We ran DFT (r2SCAN) on Ba3BiN (P63/mmc) and found that its volume per atom is 34 Å³ per atom.